Compound & Space group & Method & Result \\
\hline
potassium barium copper telluride (KBa3CuTe4) & R3m & r2SCAN & formation energy -1.60 eV/atom \\
Hf2ON2 & P2_1/m & r2SCAN & effective mass of holes in the a direction 0.17 m₀; hole mass along the b-axis 0.81 m₀ \\